Compound, Symmetry, Method, E_form [eV per atom], observed
scandium sesquisulfide, P-3m1, rev-vdW-DF2, -2.03, "Sc2S3 (Fddd): formation enthalpy -1171.5 kJ/mol, or -2.4284 eV/atom (298 K)"
Ba8PdAg2Au, P2/m, r2SCAN, -0.32, -
HgAs4, P212121, r2SCAN, 0.03, -
alpha-ThC2, C2/c, r2SCAN, -0.39, "formation enthalpy -117.2 kJ/mol (monoclinic, 298 K)"
Mg4Pt3Ag, R-3m, r2SCAN, -0.73, -
FeNi5, C2/m, r2SCAN, -0.05, -
Zn3TeS2, Imm2, r2SCAN, -0.80, -
K4CePa3O12, Im-3m, r2SCAN, -3.16, -
NbPd2Te3, P21/m, r2SCAN+rVV10, -0.47, -
TlRuF6, R-3m, r2SCAN, -2.08, -
Co4Cu, R-3m, MACE-MPA-0 (machine-learned potential), 0.05, -
BiMg30MnO32, P4/mmm, r2SCAN+U, -2.85, -